* CuC₄N₂H₄Cl₂ (C2/m, No. 12): r2SCAN+rVV10 square root of the a-axis mean-square displacement of Cu at 298 K 0.145 angstrom, RMS atomic displacement (Cu, b axis, 298 K) 0.084 angstrom, root-mean-square displacement of copper along the c axis at 298 K 0.151 angstrom, square root of the a-axis mean-square displacement of C at 298 K 0.129 angstrom, RMS atomic displacement (C, b axis, 298 K) 0.096 angstrom, root-mean-square displacement of carbon along the c axis at 298 K 0.159 angstrom
* Li2BaCaP2 (P-3m1): r2SCAN root-mean-square displacement of phosphorus along the c axis at 298 K 0.115 angstrom, rms vibrational amplitude of phosphorus in a direction perpendicular to c at 298 K 0.088 angstrom
* Ca₃Si₉B₃₆C (R3m, No. 160): r2SCAN root-mean-square displacement of calcium along the c axis at 298 K 0.074 angstrom, rms vibrational amplitude of calcium in a direction perpendicular to c at 298 K 0.074 angstrom, root-mean-square displacement of silicon along the c axis at 298 K 0.058 angstrom, rms vibrational amplitude of silicon in a direction perpendicular to c at 298 K 0.057 angstrom, root-mean-square displacement of boron along the c axis at 298 K 0.059 angstrom, rms vibrational amplitude of boron in a direction perpendicular to c at 298 K 0.058 angstrom
* GaSO₄F (C2/c, No. 15): r2SCAN square root of the a-axis mean-square displacement of Ga at 298 K 0.067 angstrom, RMS atomic displacement (Ga, b axis, 298 K) 0.080 angstrom, root-mean-square displacement of gallium along the c axis at 298 K 0.067 angstrom, square root of the a-axis mean-square displacement of S at 298 K 0.065 angstrom, RMS atomic displacement (S, b axis, 298 K) 0.069 angstrom, root-mean-square displacement of sulfur along the c axis at 298 K 0.066 angstrom
* GaInZnTe₄ (I4̄, No. 82): r2SCAN+rVV10 root-mean-square displacement of tellurium along the c axis at 298 K 0.116 angstrom, rms vibrational amplitude of tellurium in a direction perpendicular to c at 298 K 0.117 angstrom
* B₂CS (I4̄2d, No. 122): r2SCAN root-mean-square displacement of boron along the c axis at 298 K 0.056 angstrom, rms vibrational amplitude of boron in a direction perpendicular to c at 298 K 0.057 angstrom, root-mean-square displacement of carbon along the c axis at 298 K 0.052 angstrom, rms vibrational amplitude of carbon in a direction perpendicular to c at 298 K 0.052 angstrom, root-mean-square displacement of sulfur along the c axis at 298 K 0.047 angstrom, rms vibrational amplitude of sulfur in a direction perpendicular to c at 298 K 0.048 angstrom
* EuLi₂K₅F₁₀ (Pnma, No. 62): r2SCAN square root of the a-axis mean-square displacement of K at 298 K 0.135 angstrom, RMS atomic displacement (K, b axis, 298 K) 0.110 angstrom, root-mean-square displacement of potassium along the c axis at 298 K 0.126 angstrom, square root of the a-axis mean-square displacement of Li at 298 K 0.118 angstrom, RMS atomic displacement (Li, b axis, 298 K) 0.108 angstrom, root-mean-square displacement of lithium along the c axis at 298 K 0.109 angstrom
* InMg₂AgS₄ (I4̄2m, No. 121): r2SCAN root-mean-square displacement of silver along the c axis at 298 K 0.173 angstrom, rms vibrational amplitude of silver in a direction perpendicular to c at 298 K 0.160 angstrom, root-mean-square displacement of magnesium along the c axis at 298 K 0.122 angstrom, rms vibrational amplitude of magnesium in a direction perpendicular to c at 298 K 0.118 angstrom, root-mean-square displacement of indium along the c axis at 298 K 0.108 angstrom, rms vibrational amplitude of indium in a direction perpendicular to c at 298 K 0.114 angstrom
* stenonite (Sr₂AlCO₃F₅): r2SCAN square root of the a-axis mean-square displacement of C at 298 K 0.081 angstrom, RMS atomic displacement (C, b axis, 298 K) 0.096 angstrom, root-mean-square displacement of carbon along the c axis at 298 K 0.087 angstrom, square root of the a-axis mean-square displacement of O at 298 K 0.088 angstrom, RMS atomic displacement (O, b axis, 298 K) 0.129 angstrom, root-mean-square displacement of oxygen along the c axis at 298 K 0.096 angstrom
* ordered Mg₀.₅Zn₀.₅S (Pmc2₁, No. 26): r2SCAN square root of the a-axis mean-square displacement of S at 298 K 0.099 angstrom, RMS atomic displacement (S, b axis, 298 K) 0.097 angstrom, root-mean-square displacement of sulfur along the c axis at 298 K 0.099 angstrom
* IrMgY₂O₆ (P2₁/c, No. 14): r2SCAN square root of the a-axis mean-square displacement of Ir at 298 K 0.054 angstrom, RMS atomic displacement (Ir, b axis, 298 K) 0.050 angstrom, root-mean-square displacement of iridium along the c axis at 298 K 0.054 angstrom, square root of the a-axis mean-square displacement of O at 298 K 0.079 angstrom, RMS atomic displacement (O, b axis, 298 K) 0.075 angstrom, root-mean-square displacement of oxygen along the c axis at 298 K 0.081 angstrom
* RbLiN₂H₄ (Pnma, No. 62): r2SCAN+rVV10 square root of the a-axis mean-square displacement of N at 298 K 0.137 angstrom, RMS atomic displacement (N, b axis, 298 K) 0.137 angstrom, root-mean-square displacement of nitrogen along the c axis at 298 K 0.138 angstrom, square root of the a-axis mean-square displacement of H at 298 K 0.227 angstrom, RMS atomic displacement (H, b axis, 298 K) 0.236 angstrom, root-mean-square displacement of hydrogen along the c axis at 298 K 0.221 angstrom
* ReTb₃O₇ (Amm2, No. 38): r2SCAN square root of the a-axis mean-square displacement of Tb at 298 K 0.065 angstrom, RMS atomic displacement (Tb, b axis, 298 K) 0.065 angstrom, root-mean-square displacement of terbium along the c axis at 298 K 0.077 angstrom, square root of the a-axis mean-square displacement of Re at 298 K 0.048 angstrom, RMS atomic displacement (Re, b axis, 298 K) 0.055 angstrom, root-mean-square displacement of rhenium along the c axis at 298 K 0.066 angstrom
* YOF (Pbca, No. 61): r2SCAN square root of the a-axis mean-square displacement of F at 298 K 0.097 angstrom, RMS atomic displacement (F, b axis, 298 K) 0.085 angstrom, root-mean-square displacement of fluorine along the c axis at 298 K 0.085 angstrom
* PuSr₂NaO₆ (P2₁/c, No. 14): r2SCAN square root of the a-axis mean-square displacement of Na at 298 K 0.103 angstrom, RMS atomic displacement (Na, b axis, 298 K) 0.100 angstrom, root-mean-square displacement of sodium along the c axis at 298 K 0.097 angstrom, square root of the a-axis mean-square displacement of Sr at 298 K 0.092 angstrom, RMS atomic displacement (Sr, b axis, 298 K) 0.092 angstrom, root-mean-square displacement of strontium along the c axis at 298 K 0.095 angstrom
* CuAgGeSe₃ (Cc, No. 9): r2SCAN square root of the a-axis mean-square displacement of Ge at 298 K 0.108 angstrom, RMS atomic displacement (Ge, b axis, 298 K) 0.107 angstrom, root-mean-square displacement of germanium along the c axis at 298 K 0.109 angstrom, square root of the a-axis mean-square displacement of Se at 298 K 0.122 angstrom, RMS atomic displacement (Se, b axis, 298 K) 0.117 angstrom, root-mean-square displacement of selenium along the c axis at 298 K 0.126 angstrom
* Cu₂SiTe₂Se (Cmc2₁, No. 36): r2SCAN square root of the a-axis mean-square displacement of Te at 298 K 0.095 angstrom, RMS atomic displacement (Te, b axis, 298 K) 0.103 angstrom, root-mean-square displacement of tellurium along the c axis at 298 K 0.102 angstrom, square root of the a-axis mean-square displacement of Se at 298 K 0.102 angstrom, RMS atomic displacement (Se, b axis, 298 K) 0.093 angstrom, root-mean-square displacement of selenium along the c axis at 298 K 0.095 angstrom
* Ruddlesden-Popper Al₂Sm₂SrO₇: r2SCAN root-mean-square displacement of strontium along the c axis at 298 K 0.073 angstrom, rms vibrational amplitude of strontium in a direction perpendicular to c at 298 K 0.068 angstrom, root-mean-square displacement of samarium along the c axis at 298 K 0.052 angstrom, rms vibrational amplitude of samarium in a direction perpendicular to c at 298 K 0.066 angstrom, root-mean-square displacement of aluminum along the c axis at 298 K 0.070 angstrom, rms vibrational amplitude of aluminum in a direction perpendicular to c at 298 K 0.053 angstrom
* B82-Zr2Al (P63/mmc): r2SCAN root-mean-square displacement of zirconium along the c axis at 298 K 0.074 angstrom, rms vibrational amplitude of zirconium in a direction perpendicular to c at 298 K 0.080 angstrom, root-mean-square displacement of aluminum along the c axis at 298 K 0.082 angstrom, rms vibrational amplitude of aluminum in a direction perpendicular to c at 298 K 0.083 angstrom
* SrAsF5 (Pbcm): r2SCAN square root of the a-axis mean-square displacement of Sr at 298 K 0.102 angstrom, RMS atomic displacement (Sr, b axis, 298 K) 0.100 angstrom, root-mean-square displacement of strontium along the c axis at 298 K 0.098 angstrom, square root of the a-axis mean-square displacement of As at 298 K 0.118 angstrom, RMS atomic displacement (As, b axis, 298 K) 0.121 angstrom, root-mean-square displacement of arsenic along the c axis at 298 K 0.087 angstrom
* Cu₂Ba₂SeSF₂ (P4mm, No. 99): r2SCAN root-mean-square displacement of sulfur along the c axis at 298 K 0.114 angstrom, rms vibrational amplitude of sulfur in a direction perpendicular to c at 298 K 0.110 angstrom, root-mean-square displacement of fluorine along the c axis at 298 K 0.115 angstrom, rms vibrational amplitude of fluorine in a direction perpendicular to c at 298 K 0.106 angstrom
* GeIrS (P2₁/c, No. 14): r2SCAN square root of the a-axis mean-square displacement of S at 298 K 0.062 angstrom, RMS atomic displacement (S, b axis, 298 K) 0.060 angstrom, root-mean-square displacement of sulfur along the c axis at 298 K 0.062 angstrom
* PtBaTeO₆ (P312, No. 149): r2SCAN root-mean-square displacement of barium along the c axis at 298 K 0.077 angstrom, rms vibrational amplitude of barium in a direction perpendicular to c at 298 K 0.097 angstrom, root-mean-square displacement of platinum along the c axis at 298 K 0.079 angstrom, rms vibrational amplitude of platinum in a direction perpendicular to c at 298 K 0.059 angstrom, root-mean-square displacement of tellurium along the c axis at 298 K 0.079 angstrom, rms vibrational amplitude of tellurium in a direction perpendicular to c at 298 K 0.060 angstrom
* GaSrSbO (P6₃mc, No. 186): r2SCAN root-mean-square displacement of oxygen along the c axis at 298 K 0.097 angstrom, rms vibrational amplitude of oxygen in a direction perpendicular to c at 298 K 0.108 angstrom